Calculated properties

compound, symmetry, theory, lattice strain on going from bulk to free-standing monolayer [%], interlayer distance in the bulk crystal [Å], min. interlayer contact length [Å]
Pt2AsTe, R3m, r2SCAN+rVV10, 0.7, 6.52, 3.47
Ta3TeI7, P63mc, r2SCAN+rVV10, 0.0, 7.01, 3.80